DFT results

We ran r²SCAN+rVV10 on amorphous Al50Ba24Hf18La8 oxynitride with 22% N (remark: a learned potential made the glass) and found that its volumetric mass density is 5.26 g/cm³.